DFT results

Formula  Space group  Functional  Bulk modulus B0 [GPa]
orthorhombic La4Ni3Sn8  Pmm2  r2SCAN meta-GGA  73